crystal; symmetry; method; result
BaPt3; No. 166; r2SCAN; "average Bader charge of Ba 1.40 e; average Bader charge of Pt -0.47 e"
Ti5CuZn2; No. 139; r2SCAN; "average Bader charge of Ti 0.75 e; average Bader charge of Cu -1.75 e; average Bader charge of Zn -0.99 e"